AgCuP2Sr2 [No. 187]
functional: r²SCAN shifted to the HSE06 gap
theoretical offset of the absorption onset above the band gap: 0.51 eV
coefficient of direct absorption for 589 nm light: 9.7 per μm
ideal solar conversion efficiency of a 0.5 micron thick PV cell without phonon-assisted absorption: 13.0 %

Ba2LaO8TaZn2 [No. 123]
functional: r²SCAN shifted to the HSE06 gap
theoretical offset of the absorption onset above the band gap: 2.80 eV
energy at which direct absorption first reaches 10 per micrometre: 4.71 eV
coefficient of direct absorption for 589 nm light: 0.00 per μm
ideal solar conversion efficiency of a 0.5 micron thick PV cell without phonon-assisted absorption: 0.0 %

Cs2GdScSe4 [No. 164]
functional: r²SCAN+rVV10 shifted to the HSE06 gap
theoretical offset of the absorption onset above the band gap: 0.53 eV
energy at which direct absorption first reaches 10 per micrometre: 3.10 eV
coefficient of direct absorption for 589 nm light: 0.00 per μm
ideal solar conversion efficiency of a 0.5 micron thick PV cell without phonon-assisted absorption: 5.0 %

S4SiSn2 [No. 8]
functional: r²SCAN+rVV10 shifted to the HSE06 gap
theoretical offset of the absorption onset above the band gap: 0.99 eV
energy at which direct absorption first reaches 10 per micrometre: 2.65 eV
coefficient of direct absorption for 589 nm light: 0.00 per μm
ideal solar conversion efficiency of a 0.5 micron thick PV cell without phonon-assisted absorption: 7.9 %

Ag3Cl8Nb [No. 21]
functional: r²SCAN+rVV10 shifted to the HSE06 gap
theoretical offset of the absorption onset above the band gap: 0.01 eV
energy at which direct absorption first reaches 10 per micrometre: 2.13 eV
ideal solar conversion efficiency of a 0.5 micron thick PV cell without phonon-assisted absorption: 23.5 %

PoBr [C2/m]
functional: r²SCAN shifted to the HSE06 gap + spin-orbit coupling
theoretical offset of the absorption onset above the band gap: 0.19 eV
energy at which direct absorption first reaches 10 per micrometre: 1.32 eV
coefficient of direct absorption for 589 nm light: 29 per μm
ideal solar conversion efficiency of a 0.5 micron thick PV cell without phonon-assisted absorption: 23.9 %

Br6NaNpTl [No. 163]
functional: r²SCAN+rVV10 shifted to the HSE06 gap
theoretical offset of the absorption onset above the band gap: 0.19 eV
energy at which direct absorption first reaches 10 per micrometre: 4.29 eV
coefficient of direct absorption for 589 nm light: 0.00 per μm
ideal solar conversion efficiency of a 0.5 micron thick PV cell without phonon-assisted absorption: 11.7 %

Ag2BiCl5 [No. 15]
functional: r²SCAN shifted to the HSE06 gap + spin-orbit coupling
theoretical offset of the absorption onset above the band gap: 0.12 eV
energy at which direct absorption first reaches 10 per micrometre: 2.93 eV
coefficient of direct absorption for 589 nm light: 0.00 per μm
ideal solar conversion efficiency of a 0.5 micron thick PV cell without phonon-assisted absorption: 9.9 %

RaS2Se [No. 113]
functional: r²SCAN+rVV10 shifted to the HSE06 gap
theoretical offset of the absorption onset above the band gap: 0.30 eV
energy at which direct absorption first reaches 10 per micrometre: 3.56 eV
coefficient of direct absorption for 589 nm light: 0.00 per μm
ideal solar conversion efficiency of a 0.5 micron thick PV cell without phonon-assisted absorption: 9.7 %

Sr2CoRuO6 [C2/m]
functional: r²SCAN+U shifted to the HSE06 gap
theoretical offset of the absorption onset above the band gap: 0.27 eV
energy at which direct absorption first reaches 10 per micrometre: 2.48 eV
coefficient of direct absorption for 589 nm light: 0.00 per μm
ideal solar conversion efficiency of a 0.5 micron thick PV cell without phonon-assisted absorption: 12.8 %

MnSe6Tl2Zr2 [No. 12]
functional: r²SCAN+rVV10 shifted to the HSE06 gap
theoretical offset of the absorption onset above the band gap: 0.34 eV
energy at which direct absorption first reaches 10 per micrometre: 1.87 eV
coefficient of direct absorption for 589 nm light: 21 per μm
ideal solar conversion efficiency of a 0.5 micron thick PV cell without phonon-assisted absorption: 23.3 %

Tl3SCl [C2/m]
functional: r²SCAN+rVV10 shifted to the HSE06 gap
theoretical offset of the absorption onset above the band gap: 0.98 eV
energy at which direct absorption first reaches 10 per micrometre: 2.03 eV
coefficient of direct absorption for 589 nm light: 11 per μm
ideal solar conversion efficiency of a 0.5 micron thick PV cell without phonon-assisted absorption: 7.3 %

I6InLu [No. 5]
functional: r²SCAN shifted to the HSE06 gap + spin-orbit coupling
theoretical offset of the absorption onset above the band gap: 0.14 eV
energy at which direct absorption first reaches 10 per micrometre: 2.81 eV
coefficient of direct absorption for 589 nm light: 0.00 per μm
ideal solar conversion efficiency of a 0.5 micron thick PV cell without phonon-assisted absorption: 15.3 %

O2SnZn [No. 12]
functional: r²SCAN shifted to the HSE06 gap
theoretical offset of the absorption onset above the band gap: 0.44 eV
energy at which direct absorption first reaches 10 per micrometre: 3.08 eV
coefficient of direct absorption for 589 nm light: 0.00 per μm
ideal solar conversion efficiency of a 0.5 micron thick PV cell without phonon-assisted absorption: 5.4 %

La2Mn2Se5 [No. 46]
functional: r²SCAN+rVV10 shifted to the HSE06 gap
theoretical offset of the absorption onset above the band gap: 0.51 eV
energy at which direct absorption first reaches 10 per micrometre: 2.80 eV
coefficient of direct absorption for 589 nm light: 3.2 per μm
ideal solar conversion efficiency of a 0.5 micron thick PV cell without phonon-assisted absorption: 16.9 %

NaSrBiSe3 [P21/m]
functional: r²SCAN shifted to the HSE06 gap + spin-orbit coupling
theoretical offset of the absorption onset above the band gap: 0.16 eV
energy at which direct absorption first reaches 10 per micrometre: 2.13 eV
coefficient of direct absorption for 589 nm light: 9.0 per μm
ideal solar conversion efficiency of a 0.5 micron thick PV cell without phonon-assisted absorption: 23.9 %

Se6UZr2 [No. 162]
functional: r²SCAN+rVV10 shifted to the HSE06 gap
theoretical offset of the absorption onset above the band gap: 0.08 eV
energy at which direct absorption first reaches 10 per micrometre: 1.85 eV
coefficient of direct absorption for 589 nm light: 5.7 per μm
ideal solar conversion efficiency of a 0.5 micron thick PV cell without phonon-assisted absorption: 25.4 %

Te8Tl4UY3 [No. 166]
functional: r²SCAN+rVV10 shifted to the HSE06 gap
theoretical offset of the absorption onset above the band gap: 0.00 eV
energy at which direct absorption first reaches 10 per micrometre: 3.07 eV
coefficient of direct absorption for 589 nm light: 1.8 per μm
ideal solar conversion efficiency of a 0.5 micron thick PV cell without phonon-assisted absorption: 29.0 %

AcITl [No. 164]
functional: r²SCAN+rVV10 shifted to the HSE06 gap
theoretical offset of the absorption onset above the band gap: 0.55 eV
energy at which direct absorption first reaches 10 per micrometre: 1.59 eV
coefficient of direct absorption for 589 nm light: 60 per μm
ideal solar conversion efficiency of a 0.5 micron thick PV cell without phonon-assisted absorption: 13.4 %

GaNOZn [No. 26]
functional: r²SCAN shifted to the HSE06 gap
theoretical offset of the absorption onset above the band gap: 0.05 eV
energy at which direct absorption first reaches 10 per micrometre: 3.57 eV
coefficient of direct absorption for 589 nm light: 0.00 per μm
ideal solar conversion efficiency of a 0.5 micron thick PV cell without phonon-assisted absorption: 8.5 %

CrIn2S6Zr2 [No. 12]
functional: r²SCAN shifted to the HSE06 gap
theoretical offset of the absorption onset above the band gap: 0.19 eV
energy at which direct absorption first reaches 10 per micrometre: 1.13 eV
coefficient of direct absorption for 589 nm light: 6.4 per μm
ideal solar conversion efficiency of a 0.5 micron thick PV cell without phonon-assisted absorption: 23.5 %

AtOU [No. 129]
functional: r²SCAN+rVV10 shifted to the HSE06 gap
theoretical offset of the absorption onset above the band gap: 0.22 eV
energy at which direct absorption first reaches 10 per micrometre: 1.76 eV
coefficient of direct absorption for 589 nm light: 15 per μm
ideal solar conversion efficiency of a 0.5 micron thick PV cell without phonon-assisted absorption: 24.9 %

Ag3CsSe5Tb2 [No. 63]
functional: r²SCAN+rVV10 shifted to the HSE06 gap
remark: 4f levels left out
theoretical offset of the absorption onset above the band gap: 0.23 eV
energy at which direct absorption first reaches 10 per micrometre: 2.94 eV
coefficient of direct absorption for 589 nm light: 0.43 per μm
ideal solar conversion efficiency of a 0.5 micron thick PV cell without phonon-assisted absorption: 17.0 %

TlPdCl6 [C2/m]
functional: r²SCAN+rVV10 shifted to the HSE06 gap
theoretical offset of the absorption onset above the band gap: 0.07 eV
energy at which direct absorption first reaches 10 per micrometre: 2.02 eV
ideal solar conversion efficiency of a 0.5 micron thick PV cell without phonon-assisted absorption: 24.6 %